First-principles data

When Ti5Sn3 (P63/mcm) is calculated with r2SCAN meta-GGA, the density is 6.51 g/cm³, the energy above competing phases is -1 meV/atom, the cohesive energy is 4.54 eV/atom and the states at Fermi level is 0.67 per eV per atom.
When CaCoTe2O8 (Cmmm) is calculated with r²SCAN+U, the elastic constant (C11) is 365 GPa, the elastic constant (C12) is 33.1 GPa, the elastic constant (C13) is 126 GPa, the elastic constant (C22) is 167 GPa, the elastic constant (C23) is 67.8 GPa and the elastic constant (C33) is 352 GPa.
When LaNi5Al7 (Imm2) is calculated with r2SCAN meta-GGA, the resistivity times mean free path along worst axis is 50.0 ×10⁻¹⁶ Ω m².
We ran r2SCAN meta-GGA on Cu2CdSnSe3S (Cm) (at 300 K) and found that its lattice thermal conductivity is 4.9 W/(m K), its isotopically pure lattice thermal conductivity is 4.9 W/(m K), its lattice thermal conductivity in 100 nm grains is 2.0 W/(m K), its lattice thermal diffusivity is 3.0 mm²/s, its isochoric heat capacity is 1.66 MJ/(m³ K) and its heat capacity weighted anharmonic linewidth percent of frequency is 3.9.
When KDy(SO4)2·H2O (P21/c) is calculated with r2SCAN meta-GGA, the elastic constant (C46) is 5.0 GPa.
When an erbium-site vacancy (V(Er)) in ErMoO4Cl (C2/m) is calculated with r²SCAN with HSE06 band edges (remark: further charges may be stable; 4f levels left out), the transition level above valence band (+1/-1) is 0.54 eV, the transition level below conduction band (+1/-1) is 3.22 eV, the transition level above valence band (-1/-2) is 1.83 eV, the transition level below conduction band (-1/-2) is 1.92 eV, the transition level above valence band (-2/-3) is 2.25 eV and the transition level below conduction band (-2/-3) is 1.51 eV.
When Fe6RhIr3 (P21/m) is calculated with r2SCAN meta-GGA, the volume is 13.2 Å³ per atom.
We ran r2SCAN meta-GGA on Ti8AlC4 (P63/mmc) and found that its net magnetic moment is 0.00 μB per atom.
When Mn3Sb (Cmcm) is calculated with r2SCAN meta-GGA, the volume is 18.1 Å³ per atom.
We ran r2SCAN meta-GGA on Th5Ge4As (I4/m) and found that its unscreened plasma energy of free electrons is 2.81 eV, its lowest plasmon is 11.51 eV, its sunlight absorbed by an opaque piece is 56 %, its daylight through a 10 nm film is 33 %, its width of hyperbolic range is 0.00 eV and its mean interband ε2 from 800 to 2500 nm is 14.
When Y3Rh2PtZn3 (P-62m) is calculated with r2SCAN meta-GGA, the interband ε2 (3 eV) is 13 and the interband ε2 (5 eV) is 5.5.
When Ti–Si–O glass (29.3 at.% Ti, 4 at.% Si and 66.7 at.% O) is calculated with r²SCAN+rVV10 (remark: a learned potential made the glass), the density is 3.72 g/cm³.
We ran r2SCAN meta-GGA on Sc2Ir3Si (P63/mmc) and found that its volume is 15.8 Å³ per atom.
When Bi12CrO20 (I23) is calculated with r²SCAN+U, the sizes of spin moments (with spin-orbit coupling, Cr) is 1.50 μB and the net spin moment (with spin-orbit coupling) is 1.99 μB per formula unit.
When interstitial N in 4H-SiC (P63mc) is calculated with r²SCAN with HSE06 band edges, the emission width at 300 K (electron capture at charge +1) is 0.53 eV.
We ran r2SCAN meta-GGA on TiCu2Au3 (P4/mmm) and found that its formation energy is -0.20 eV per atom.
When Ga4NPAs2 (P-4m2) is calculated with r2SCAN meta-GGA, the bulk modulus is 93 GPa.
We ran r²SCAN with HSE06 band edges on zinc-site aluminum (Al(Zn)) in Mg5ZnO6 (C2/m) and found that its transition level above valence band (+1/0) is 5.46 eV and its transition level below conduction band (+1/0) is 0.04 eV.
We ran r2SCAN meta-GGA on Cu3Sb(PO4)4 (Pm) and found that its hole mass (along a) is 1.6 m_e.
When beta-WB (Cmcm) is calculated with Meep, on r²SCAN, the wire-grid extinction ratio at 365 nm is 25.9 dB and the wire-grid transmittance at 365 nm is 66 %.
When N on O's site in Ca4Si2O7F2 (P21/c) (site 4e at 0.44 0.23 0.62, in the growth that favours it most) is calculated with r²SCAN with HSE06 band edges (remark: further charges may be stable), the formation energy with Fermi level at valence band top (charge 0) is 2.02 eV and the formation energy with Fermi level at valence band top (charge -1) is 4.60 eV.
We ran r²SCAN+U on Mn5Cr(PO4)6 (P1) and found that its net magnetic moment is 0.03 μB per atom.
When Cr3Sb(PO4)4 (Pm) is calculated with HSE06 hybrid DFT, the sizes of the largest moments within atomic spheres (Cr) is 2.46 μB.
We ran Stillinger-Weber (force field) on Cd4ZnSeTe4 (I-4m2) (-1.5% biaxial strain in the (001) plane) and found that its volume is 31.0 Å³ per atom.